First-principles data

Within r2SCAN meta-GGA, rock-salt CsF (space group Fm-3m) is found to have a volume of the unit cell of 217.5 Å³ and a number of formula units Z of 4.
Ba₅B₃O₉F (space group Pnma, No. 62) was studied in vdW-DF-cx, where its volume of the unit cell equals 1141 Å³ and its number of formula units Z equals 4.
NaBaYWO6 (space group F-43m) was studied in r2SCAN meta-GGA, where its volume of the unit cell (Z = 4) equals 571.6 Å³.
Ta₄TiAlLa₄KO₂₀ (space group P1̄, No. 2) was studied in r2SCAN meta-GGA, where its volume of the unit cell equals 473.7 Å³ and its number of formula units Z equals 1.
Within optB88-vdW, LiGaTe2 (space group P-4m2) is found to have a volume of the unit cell (4 atoms) of 119.8 Å³ and a volume per atom of 29.95 Å³.
Ga2Ti2O7 (space group P2/m) was studied in r2SCAN meta-GGA, where its volume of the unit cell (Z = 4) equals 476.1 Å³.
H₄MgCdO₄ (space group C2/m, No. 12) was studied in LDA+U, where its volume of the unit cell (20 atoms) equals 165.8 Å³ and its volume per atom equals 8.291 Å³.
Within r2SCAN+rVV10, Sc₅As₄Se (space group I4/m, No. 87) is found to have a volume of the unit cell of 405.4 Å³ and a number of atoms in the cell of 20.
Within DFT (PBE), WTa₄C₅ (space group I4/m, No. 87) is found to have a volume of the unit cell of 221.0 Å³ and a number of atoms in the cell of 20.
Within DFT (PBE), tin disulfide (space group Fd3̄m, No. 227) is found to have a volume of the unit cell (48 atoms) of 1172 Å³ and a volume per atom of 24.42 Å³.
germanium nitride (space group I4̄3d, No. 220) was studied in DFT-LDA, where its volume of the unit cell (Z = 4) equals 317.4 Å³.
Within PET-OMAD-S (machine-learned potential), Ba2MgCd3Ge4 (space group C222) is found to have a volume of the unit cell of 483.5 Å³, a number of atoms in the cell of 20 and a volume per atom of 24.18 Å³.
SnAu₂In₂ (space group P2₁/m, No. 11) was studied in r2SCAN meta-GGA, where its volume of the unit cell equals 243.3 Å³ and its number of formula units Z equals 2.
MoHf₂C₃ (space group P3̄m1, No. 164) was studied in PET-OMat-S (machine-learned potential), where its volume of the unit cell equals 70.12 Å³ and its number of atoms in the cell equals 6.
MoLi₃NaO₅ (space group Cc, No. 9) was studied in r2SCAN+rVV10, where its volume of the unit cell (Z = 4) equals 393.2 Å³ and its volume per atom equals 9.830 Å³.
MgGeSe₂ (space group P3m1, No. 156) was studied in DFT (PBE), where its volume of the unit cell equals 106.8 Å³ and its number of formula units Z equals 1.